Q: What does r²SCAN give for a (112) slab of tetragonal TiCoGa5 [P4/mmm, #123] (remark: on (112), C next to Co, O to Co and Ga)?
A: The r2SCAN E_act for CO2_ads dissociation is 0.45 eV and the EFS(CO2 dissociation, adjacent fragments, r²SCAN) is -0.55 eV.